First-principles data

We ran TPSS on CdH12TeO9 (R3) (at 3 gigapascals) (remark: doubtful) and found that its directionally averaged hole effective mass (harmonic mean) is 4.243 m₀.
We ran r2SCAN+rVV10 on Al2SiTe (I-42d) and found that its main component V_zz of the EFG tensor at Al is -5.16 ×10²¹ V/m², its (V_xx − V_yy)/V_zz at the Al site is 0.50, its Al NQCC (absolute value) is 18.3 MHz, its highest ν_NQR(Al) is 5.25 MHz, its main component V_zz of the EFG tensor at Si is -0.173 ×10²¹ V/m² and its (V_xx − V_yy)/V_zz at the Si site is 0.00.